| Formula | Space group | Case | Theory | Remark | Result |
|---|---|---|---|---|---|
| MgNiSi2O6 | C2/c | at 300 K | r²SCAN+U | - | grain-interior phonon thermal conductivity parallel to a at 100 nm grain size 6.4 W/mK; single-grain lattice thermal conductivity κl (b axis, 100 nm grain) 5.7 W/mK; phonon thermal conductivity in the c direction inside one 100 nm grain 11 W/mK |
| magnesium cadmium telluride MgCd7Te8 | F-43m | Te 3d5/2 core-level photoemission | HSE06 | - | core-electron binding energy (CEBE) measured from the VB top 568.77 eV |
| Mn2SiGe | P2_1 | +0.8% biaxial strain in the (001) plane | PET-OMat-S (machine-learned potential) | - | volume per atom 12.7 A^3/atom |
| Ca2SeS | P4/mmm | - | r2SCAN | - | formation energy relative to the convex hull 16 meV atom⁻¹; cohesive energy Ec 4.79 eV per atom; ρ 3.22 g/cm³ |
| Sc2Tl | P63/mmc | - | r2SCAN | - | DOS at the Fermi level 0.42 per eV per atom |
| CaSnTe2 | R-3m | - | r2SCAN | - | volume per atom 33.0 A^3/atom |
| Ni-Rh-Zn compound Ni2RhZn | Cmmm | - | r2SCAN | - | interband ε2 at 0.5 eV 88; interband ε2 at 0.75 eV 56; interband ε2 at 1 eV 43; interband ε2 at 1.25 eV 34; interband ε2 at 1.5 eV 28; interband ε2 at 2 eV 18 |
| D022 NbPd3 | I4/mmm | -2.4% biaxial strain in the (001) plane | PET-MAD-S 1.6 (machine-learned potential) | - | strain energy per atom 17.23 meV atom⁻¹; avg. in-plane stress (+ = tension) -7.768 GPa |
| V-Mn-Ru-Ir compound V2MnRu2Ir | I4/mmm | - | PBEsol | not the ground state | bulk modulus 251 GPa |
| barium zirconium sulfide Ba2ZrS4 | I4/mmm | - | r²SCAN+SOC | The undoped crystal's own electrons and holes change the coefficient by 10 μV/K or more up to 10¹⁹ per cm³ at 900 K, and the second set's often at heavier doping and lower temperature too. Those values, of which some even have their sign reversed, hang on the gap, and on giving electrons and holes the same relaxation time. r2SCAN usually makes a gap too narrow. HSE06 gives these bands a gap of 1.35 eV | Seebeck coefficient Sa of the undoped material at 600 K -688 μV K⁻¹; Seebeck coefficient Sa of the undoped material at 900 K -477 μV K⁻¹; intrinsic c-axis thermopower at 600 K 1035 μV K⁻¹; intrinsic c-axis thermopower at 900 K 784 μV K⁻¹ |
| cadmium zinc selenide CdZn3Se4 | Amm2 | substitutional Al impurity at the Zn site (Al_Zn), site 4e at 0.5 0.25 0.25, in the growth that favours it most | r²SCAN+rVV10 with HSE06 band edges | - | formation energy in the +1 charge state with the Fermi level at the valence band maximum -1.27 eV; formation energy in the 0 charge state with the Fermi level at the valence band maximum 0.74 eV |
| BPS4 | I222 | - | r²SCAN and r²SCAN+rVV10 | signs depend on the cell's orientation | electrooptic constant r41 2.30 pm/V; electrooptic constant r52 1.08 pm/V; electrooptic constant r63 1.01 pm/V |
| Fe-Co-Pd compound Fe3CoPd12 | P4/mmm | - | r2SCAN | - | ΔHf -0.11 eV per atom |
| Ca-Tl compound Ca3Tl5 | Cmcm | - | r2SCAN | - | L* value 88; CIE a* 0.00; CIELAB b* (+ yellow, − blue) 5; CIELAB chroma C* 5 |
| AlNdSrGeO6 | P4/n | Ru interstitial (Ru_i) | r²SCAN, against HSE06's band edges | 4f levels left out | donor ionization energy 2.38 eV; energy separation between the deepest defect level and the nearest band edge 2.38 eV |
| Sb25Se55.1Si7Te12.9 glass | - | - | r²SCAN+D3 | a learned potential made the glass; the network and its density may be an artifact of the potential | energy of formation per atom -0.175 eV per atom |